Calculated properties

According to DFT-r2SCAN, trigonal Ge3SiO8 [P3_221] has a specific heat (300 K) of 0.540 kJ/(kg K). At the DFT-r2SCAN level, chalcopyrite ZnSiP2 [I-42d] shows a specific heat (300 K) of 0.539 kJ/(kg K). According to r2SCAN+rVV10, chalcopyrite copper indium ditelluride has a specific heat (300 K) of 0.225 kJ/(kg K). According to r2SCAN+U, 9R-barium manganese trioxide has a specific heat (300 K) of 0.414 kJ/(kg K). At the DFT-r2SCAN level, orthorhombic BaGd2O4 [Pnma] shows a specific heat (300 K) of 0.298 kJ/(kg K). According to DFT-r2SCAN, MgHgS2 [P3m1] has a specific heat (300 K) of 0.316 kJ/(kg K).